Calculated properties

Crystal & Symmetry & Theory & Result \\
\hline
lithium palladium oxide (Li$_{2}$Pd$_{3}$O$_{4}$) & Immm, orthorhombic & MACE-MPA-0 (machine-learned potential) & volume of the unit cell (Z = 2) 207.1 Å³ \\
Cd$_{3}$Hg$_{3}$SSe$_{5}$ & P3m1, trigonal & Stillinger-Weber (force field) & volume of the unit cell (12 atoms) 328.9 Å³ \\